Calculated properties

| Compound | Space group | System | Theory | Remark | Result |
|---|---|---|---|---|---|
| KSrCeCl6 | P-31c | - | r²SCAN+U | - | separation of the two highest valence bands in the VBM spin channel 0.00 eV; absolute VBM↑–VBM↓ separation 2.19 eV |
| Al2BiInP2 | Cm | - | GGA-PBEsol | - | lowest zone-center optical phonon frequency (negative if imaginary) 49.43 1/cm; κl,avg (300 K) 11.57 W/m-K; κl,avg (300 K, no isotope scattering) 11.57 W/m-K |
| HfPtZr | P4/mmm | - | r²SCAN | - | ηQ(Hf) 0.00; electric field gradient (EFG) Vzz at zirconium nuclei 4.21 ×10²¹ V/m²; ηQ(Zr) 0.00 |
| AgBr5CeRb | C2/c | - | r²SCAN+U | - | electric field gradient (EFG) Vzz at rubidium nuclei 3.64 ×10²¹ V/m²; ηQ(Rb) 0.58; Rb quadrupolar coupling constant CQ (absolute value) 11.7 MHz; position of the highest-frequency peak in the rubidium NQR spectrum 6.19 MHz; electric field gradient (EFG) Vzz at silver nuclei -2.68 ×10²¹ V/m²; ηQ(Ag) 0.78 |
| AgHfNb | P4/nmm | partner: Ru(0001), face: (1 1 0) | r²SCAN | - | W_adh with Ru(0001) (DFT, r²SCAN) 4.01 J/m2; adhesion-to-cohesion ratio for contact with ruthenium (0001) at the r²SCAN level 0.712; γ_int with Ru(0001) (r2SCAN) 0.63 J/m2 |
| CrIrO6Sr | P312 | - | r²SCAN | - | paramagnetic Curie temperature θp -491 K |
| AlAu3NiPd3 | C2/c | - | EAM (force field) | doubtful: it relaxed to a cell whose proportions differ from the given one's by over 8% | volume per atom 15.4 Å³/atom |
| columbite-type MgV2O6 | Pbcn | Cl on O's site, site 8d at 0.1 0.4 0.05 | r²SCAN with HSE06 band edges | further charges may be stable | (+/0) CTL above the VBM 2.63 eV; (+/0) CTL below the CBM 0.93 eV |
| ordered Ba0.8Sr0.2Te | I4/mmm | - | HSE | - | lowest zone-center optical phonon frequency (negative if imaginary) 26.64 1/cm |
| Ta3AuN | Cmcm | - | r²SCAN | metallic, and in good metals electrons carry most of the heat | bulk/shear modulus ratio 2.68; longitudinal wave velocity 4.70 km s⁻¹; transverse sound velocity 2.35 km s⁻¹; Debye sound velocity vD 2.63 km s⁻¹; T_Debye 318 K; minimum phonon thermal conductivity 0.86 W/m-K |
| K2CuCl4·2H2O | P4_2/mnm | - | r²SCAN+U | - | E_VBM − E_VBM(opposite spin) 0.27 eV; energy of the other spin channel's band edge above the conduction band minimum 3.38 eV |
| GaRhTiV | F-43m | - | PBEsol+DMFT | - | largest persistent d-electron local moment in the paramagnet 2.571 μB; largest instantaneous d-electron local moment 2.919 μB |